Simulation summary

At the r2SCAN level, a (001)-oriented TiPt5Ga surface (space group P4/mmm, No. 123) (outermost layer Ga, subsurface 2 Pt) shows a work function φ of 4.08 eV.
According to PBEsol, BeZn3Se4 (space group Pm, No. 6) (+2.4% biaxial strain in (010), no Poisson relaxation) has a lowest zone-center optical phonon frequency (negative if imaginary) of 57.91 cm-1, a direction-averaged optical dielectric constant of 6.989 and an orientationally averaged refractive index in the long-wavelength limit of 2.644.
According to r2SCAN with spin-orbit coupling, BiGeTe3 (space group P-31m, No. 162) has an E_inv (r2SCAN, negative for inverted bands) of 0.07 eV.
At the r2SCAN level, MgFe2RuC (space group P4/mmm, No. 123) shows a shear modulus G of 97.6 GPa, a Young's modulus (Y) of 246 GPa, a negative ratio of transverse to axial strain of 0.26, a density of 6.75 g/cm³, a bulk modulus of elasticity of 168 GPa and an A^U of 0.39.
At the PBEsol level, LiGaGeO4 (space group I-4, No. 82) (remark: doubtful) shows a directional harmonic mean hole mass ⟨1/m_h*⟩⁻¹ of 4.958 mₑ.
According to r2SCAN with HSE06 band edges, interstitial Ca in CaSc2O4 (space group Cmcm) (remark: further charges may be stable) has a transition level ε(2+/+) measured from the VBM of 4.37 eV, a transition level ε(2+/+) measured down from the CBM of 0.12 eV, a transition level ε(+/0) measured from the VBM of 4.46 eV and a donor ionization energy (+/0) of 0.03 eV.
At the r2SCAN level, CrVO4-type InPO4 (space group Cmcm) shows a percentage lattice strain Δa/a at 1% volume dilatation of 0.10, a percent change in lattice parameter b per 1% change in volume of 0.53 and a percent expansion of the c axis for 1% volume expansion of 0.37.
At the r2SCAN level, Cr4GaGeC2 (space group P-6m2, No. 187) shows a Cr 3d orbital occupancy per atom of 5.0, a centre of gravity of the occupied Cr 3d states with respect to the Fermi energy of -2.70 eV, a Ga 4s orbital occupancy per atom of 1.2, a centre of gravity of the occupied Ga 4s states with respect to the Fermi energy of -6.44 eV, a Ga 4p orbital occupancy per atom of 2.2 and a centre of gravity of the occupied Ga 4p states with respect to the Fermi energy of -3.39 eV.